Simulation summary

compound & functional & remark & relative area of the {0001} form in the equilibrium morphology [%] \\
\hline
B8 aluminum arsenide & r2SCAN+rVV10 & with most of the surface rearranged & 0.0 \\